First-principles data

monoclinic LiMnO2 [C2/m]
functional: r2SCAN+U+rVV10
net magnetic moment: 0.00 μB per formula unit

FeMnGdSi2 [I-4m2]
functional: r2SCAN meta-GGA
remark: doubtful; other calculations of this phase find no net moment
net magnetic moment: 9.41 μB per formula unit

Ir9MnV2 [P4/mmm]
functional: DFT (PBEsol)
remark: not the ground state
net magnetic moment: 2.77 μB per formula unit

Ni6PtFe2 [C2/m]
functional: r2SCAN meta-GGA
net magnetic moment: 10.59 μB per formula unit

MnTbSb2 [P4/nmm]
functional: HSE06 hybrid DFT
remark: another spin order may be lower
net magnetic moment: 6.50 μB per formula unit

Al2Co4NbTa [P4/mmm]
functional: DFT-LDA
remark: another spin order may be lower
net magnetic moment: 3.02 μB per formula unit

BiLi [P4/mmm]
functional: r2SCAN meta-GGA
net magnetic moment: 0.00 μB per formula unit

YCsO2 [R-3m]
functional: r2SCAN+rVV10
net magnetic moment: 0.00 μB per formula unit

AlScCa2O5 [Pnma]
functional: HSE06 hybrid DFT
net magnetic moment: 0.00 μB per formula unit

RhMgSi [Pnma]
functional: r2SCAN meta-GGA
net magnetic moment: 0.00 μB per formula unit

TiMnSe4 [C2/m]
functional: optPBE-vdW
net magnetic moment: 2.82 μB per formula unit

RuMnMg2N4 [Cm]
functional: r2SCAN meta-GGA
net magnetic moment: 1.00 μB per formula unit

VNb4Li3O12 [P1]
functional: r2SCAN meta-GGA
net magnetic moment: 2.01 μB per formula unit

FeReF7 [Pmmm]
functional: r2SCAN+U+rVV10
net magnetic moment: 0.00 μB per formula unit

Li5Fe7O12 [C2]
functional: r2SCAN+U
net magnetic moment: 13.00 μB per formula unit

NbRh [P4/mmm]
functional: r2SCAN meta-GGA
net magnetic moment: 0.00 μB per formula unit